First-principles data

intermetallic FeCo4Zn (space group Cmmm, No. 65) by r²SCAN -> absorption of a small sphere in water (400 to 700 nm) 15 μm²/μm³, absorption of a small sphere in water (700 to 1350 nm) 5.1 μm²/μm³